- ScTi4Se8 (space group C2): a learned potential, quasi-harmonic to first order, on a structure that the potential relaxed and DFT didn't thermal expansion along c at 300 K by a learned potential 12.1 10⁻⁶/K